First-principles data

[LDA] AlAs, (10-10) film, about 14 Å thick, with P for the outermost As: electron affinity = 4.05 eV